Computed values

## Nowotny–Juza lithium zinc phosphide, pressure: 12 GPa
LDA (VWN) results
electron effective mass m*: 0.31 mₑ

## LiMnBi intermetallic (P4/nmm, No. 129)
r2SCAN+rVV10 results
electron effective mass m*: 1.40 mₑ

## Ga2AlN3 (I-4m2)
DFT (r2SCAN) results
electron effective mass m*: 0.23 mₑ

## MoSSe3W (P3m1, No. 156), +3% strain along [0001], no Poisson relaxation
GLLB-SC results
electron effective mass m*: 0.74 mₑ

## In2AlN3 (indium aluminum nitride) (I-4m2, No. 119)
DFT-PBE results
electron effective mass m*: 0.09 mₑ

## germanium carbide (R-3m, No. 166), uniaxially strained by +1% along [1-100]
GFN1-xTB (tight binding) results
electron effective mass m*: 0.15 mₑ

## Ca4S3Te (Pm-3m, No. 221)
DFT (LDA) results
electron effective mass m*: 0.34 mₑ

## Y3LuPt4Sb4 (yttrium lutetium platinum antimonide) (P-43m, No. 215)
DFT-PBEsol results
electron effective mass m*: 0.05 mₑ

## chalcopyrite AGSe (I-42d, No. 122)
GLLB-SC results
electron effective mass m*: 0.09 mₑ

## 3C-SiC (F-43m), +2% uniaxial strain along [110], other dimensions held
DFT (LDA) results
electron effective mass m*: 0.29 mₑ
experiment: unstrained SiC (3C, F-43m): electron mass 0.32 m_e (conductivity)

## RbZnP (P4/nmm)
r2SCAN+rVV10 results
electron effective mass m*: 0.25 mₑ

## Th2RuPdBi2 intermetallic (P-4m2, No. 115)
r2SCAN+rVV10 results
electron effective mass m*: 0.14 mₑ

## Cd2SSe (Pmc2_1, No. 26)
DFT (r2SCAN) results
electron effective mass m*: 0.14 mₑ

## BiIrBr6 (bismuth iridium bromide) (R3, No. 146)
DFT (r2SCAN) results
electron effective mass m*: 2.10 mₑ

## Al2AsP (P3m1, No. 156), (11-20) in-plane biaxial strain of +2.4%, no out-of-plane cell relaxation
DFT-PBE results
electron effective mass m*: 0.33 mₑ

## GaAl2N3 (I-4m2)
GLLB-SC results
electron effective mass m*: 0.28 mₑ

## wurtzite aluminum nitride (P6_3mc, No. 186), biaxially strained by +4.5% in the (0001) plane
LDA (VWN) results
electron effective mass m*: 0.28 mₑ

## rock-salt magnesium oxide, uniaxially strained by +0.8% along [001]
rev-vdW-DF2 results
electron effective mass m*: 0.34 mₑ

## rock-salt MgS (Fm-3m)
DFT-PBE results
electron effective mass m*: 0.34 mₑ

## wurtzite SiGe (P63mc), -0.8% biaxial strain in the (0001) plane
DFT-PBE results
electron effective mass m*: 0.26 mₑ

## CuS2Sb (P3m1, No. 156)
DFT-PBE results
electron effective mass m*: 0.20 mₑ

## cubic aluminum arsenide, -3.6% strain along [110], no Poisson relaxation
DFT-PBEsol results
remark: doubtful
electron effective mass m*: 0.31 mₑ
experiment: unstrained AlAs (zinc blende, F-43m): electron mass 0.71 m_e (density-of-states)

## PbFCl-type CaClF
AM05 results
electron effective mass m*: 0.64 mₑ

## wurtzite zinc oxide (P6_3mc, No. 186), pressure: 2 GPa
DFT-PBE results
electron effective mass m*: 0.14 mₑ
experiment: ZnO (wurtzite, P63mc) at ambient pressure: electron mass 0.23 m_e (band mass, high-frequency limit, cyclotron resonance)